Simulation summary

Ni3Pd2AuSe8 in R3m by r²SCAN → net spin moment 0.09 μ_B/atom
VSb2 in I4/mcm by r²SCAN → net spin moment 0.00 μ_B/atom
SrSbBr in P2₁/m, monoclinic by r2SCAN+rVV10 → net spin moment 0.00 μ_B/atom
ScFe₂Pt₉ in P4/mmm, tetragonal by r²SCAN → net spin moment 0.00 μ_B/atom
MnCoZn₂ in I4/mmm, tetragonal, at 9 GPa by HSE → net spin moment 1.28 μ_B/atom
Rb₈Li₈Mg₇VO₁₆ in P1, triclinic by r²SCAN → net spin moment 0.00 μ_B/atom
LiPuSn2Se4 in P2/m by r2SCAN+rVV10 → net spin moment 0.00 μ_B/atom
dicalcium ruthenate in Cmce, orthorhombic by r²SCAN → net spin moment 0.29 μ_B/atom
ordered In₁.₅Al₀.₅O₃ in R3, rhombohedral by r²SCAN → net spin moment 0.00 μ_B/atom
Zn₂NiTa₂O₈ in C2/c, monoclinic by r2SCAN+U → net spin moment 0.15 μ_B/atom
ordered BeTe₀.₈Se₀.₂ in I-4m2, tetragonal by r2SCAN+rVV10 → net spin moment 0.00 μ_B/atom
BaSnMoO6 in Pna21 by r²SCAN → net spin moment 0.00 μ_B/atom